Calculated properties

| Compound | Space group | Functional | Conventional cell volume (Z = 4) [Å³] | Volume per atom [Å³] |
|---|---|---|---|---|
| tetragonal ZnCr₂O₄ | I4₁/amd, No. 141 | PBE | 294.7 | 10.52 |